First-principles data

1. RuSe4 (space group C2/m), +1.5% biaxial strain in the (001) plane: PBEsol+DMFT electronic heat capacity coefficient 3.285 mJ/(mol K²)
2. Ru4VZr5 (space group P4/mmm), (110) face, 4.6 Å thick: PBEsol+DMFT (remark: not the ground state) electronic heat capacity coefficient 35.43 mJ/(mol K²)